First-principles data

Crystal; Symmetry; System; Functional; Mean strain normal to the load axis [%]
Cs₄RbCuSb₂; R-3m; uniaxially strained by +1% along [1-100]; HSE06; -0.246